orthorhombic Bi2O3 (Pbcn); r²SCAN+rVV10 shifted to the HSE06 gap; refractive index at long wavelengths: 2.35; electronic permittivity: 5.52; refractive index at 589 nm: 2.46; birefringence at long wavelengths: 0.146; birefringence at 589 nm: 0.169; Abbe number: 17; vs expt.: Bi2O3 (monoclinic, P21/c): refractive index 2.45 (at 589 nm, only one index listed)
monoclinic Cs2KNa2ReO6 (C2/m); r²SCAN; energy above hull: 48 meV/atom; cohesive energy: 4.20 eV/atom; density: 4.70 g/cm³; formation energy with spin-orbit coupling: -1.786 eV/atom